Calculated properties

Formula & Space group & Theory & Result \\
\hline
tetragonal NbO$_{2}$ & I4$_{1}$/amd, No. 141 & LDA & cell volume 136.8 Å³; number of formula units Z 4 \\
orthorhombic NbGaGe & Cmcm, No. 63 & BEEF-vdW & cell volume (Z = 4) 200.6 Å³; volume per atom 16.72 Å³ \\
trigonal Sr$_{2}$In$_{6}$Cd & P-3m1, No. 164 & r2SCAN+rVV10+SOC & cell volume (9 atoms) 246.1 Å³ \\
tetragonal MgTaRu$_{2}$ & P4/mmm, No. 123 & SevenNet-0 (machine-learned potential) & cell volume 63.72 Å³; number of atoms in the cell 4 \\
orthorhombic PdAg & Pmmn, No. 59 & r2SCAN & cell volume (4 atoms) 64.00 Å³; volume per atom 16.00 Å³ \\
monoclinic K$_{2}$WO$_{4}$ & C2/m, No. 12 & r2SCAN & cell volume 511.3 Å³; number of atoms in the cell 28 \\
trigonal Sn$_{2}$GeTe$_{3}$ & P-3m1, No. 164 & PET-OMat-S (machine-learned potential) & cell volume 185.0 Å³; number of atoms in the cell 6 \\
rhombohedral Mg$_{4}$VO$_{5}$ & R-3m, No. 166 & r2SCAN & cell volume (hexagonal axes) 281.7 Å³; number of formula units Z 3 \\
cubic Li3Bi & Fm-3m & PBE+D3(BJ) & cell volume (Z = 4) 276.9 Å³ \\
orthorhombic HfTi$_{2}$N & Cmmm, No. 65 & BLYP & cell volume 123.1 Å³; number of formula units Z 2; volume per atom 15.38 Å³ \\
tetragonal RbCa$_{2}$Nb$_{3}$O$_{10}$ & P4/mmm, No. 123 & HSE06 & cell volume (16 atoms) 229.3 Å³ \\
cubic Ta$_{6}$CrGa & Pm-3, No. 200 & HSE06 & cell volume (8 atoms) 137.8 Å³ \\
monoclinic Rb$_{2}$ThCl$_{4}$IBr & Cm, No. 8 & r2SCAN+rVV10+SOC & cell volume 618.1 Å³; number of formula units Z 2 \\
RbSb2S4 & P-1 & r2SCAN+rVV10 & cell volume (14 atoms) 377.0 Å³ \\
orthorhombic Zr$_{2}$Ta$_{2}$SiGe & Imma, No. 74 & PBEsol & cell volume 432.2 Å³; number of formula units Z 4 \\
tetragonal Fe$_{2}$Co$_{3}$Ni$_{3}$ & P4mm, No. 99 & EAM (force field) & cell volume (8 atoms) 89.42 Å³ \\
ZrIn2 & I41/amd & r2SCAN & cell volume (24 atoms) 531.4 Å³ \\
SiC & P63/mmc & non-SCC DFTB (tight binding) & cell volume (Z = 2) 46.02 Å³ \\
tetragonal MgSc$_{5}$Pt$_{4}$ & P4/mmm, No. 123 & PET-MAD-S 1.6 (machine-learned potential) & cell volume 186.4 Å³; number of formula units Z 1; volume per atom 18.64 Å³ \\
Cd3GaN & Pm-3m & PBEsol & cell volume (5 atoms) 93.90 Å³ \\
tetragonal LaHfNi$_{2}$ & P4/mmm, No. 123 & r2SCAN & cell volume 74.48 Å³; number of atoms in the cell 4 \\
tetragonal TaMo$_{5}$ & P4/mmm, No. 123 & MS-PBEl & cell volume 95.38 Å³; number of atoms in the cell 6 \\
tetragonal Nb$_{5}$Ga$_{3}$ & I4/mcm, No. 140 & revPBE & cell volume 552.0 Å³; number of atoms in the cell 32 \\
trigonal La$_{2}$MnIrN$_{4}$ & P3$_{1}$21, No. 152 & r2SCAN & cell volume 345.6 Å³; number of atoms in the cell 24; volume per atom 14.40 Å³ \\